Computed values

- BaI2 in P-62m, holes: HSE06 + SOC thermopower at 900 K for a doping level of 1e+18 cm⁻³ 724 uV/K, thermopower at 900 K for a doping level of 1e+19 cm⁻³ 526 uV/K, thermopower at 900 K for a doping level of 1e+20 cm⁻³ 328 uV/K, thermopower at 900 K for a doping level of 1e+21 cm⁻³ 137 uV/K
- Sc4SeS5 in C2/m, electrons: r2SCAN + SOC (remark: The undoped crystal's own electrons and holes change the coefficient by 10 μV/K or more up to 10¹⁹ per cm³ at 600 K and up to 10¹⁹ at 900 K, and the second set's often at heavier doping and lower temperature too. Those values hang on the gap, and on giving electrons and holes the same relaxation time. r2SCAN usually makes a gap too narrow. HSE06 gives these bands a gap of 0.95 eV) thermopower at 900 K for a doping level of 1e+18 cm⁻³ -153 uV/K, thermopower at 900 K for a doping level of 1e+19 cm⁻³ -207 uV/K, thermopower at 900 K for a doping level of 1e+20 cm⁻³ -185 uV/K, thermopower at 900 K for a doping level of 1e+21 cm⁻³ -36 uV/K
- BaMgTe2O7 in Ama2, holes: r2SCAN + SOC thermopower at 900 K for a doping level of 1e+18 cm⁻³ 755 uV/K, thermopower at 900 K for a doping level of 1e+19 cm⁻³ 556 uV/K, thermopower at 900 K for a doping level of 1e+20 cm⁻³ 358 uV/K, thermopower at 900 K for a doping level of 1e+21 cm⁻³ 165 uV/K
- Ta3Sb in Pm-3n, electrons: HSE06 + SOC thermopower at 900 K for a doping level of 1e+18 cm⁻³ 10 uV/K, thermopower at 900 K for a doping level of 1e+19 cm⁻³ 10 uV/K, thermopower at 900 K for a doping level of 1e+20 cm⁻³ 5 uV/K, thermopower at 900 K for a doping level of 1e+21 cm⁻³ -36 uV/K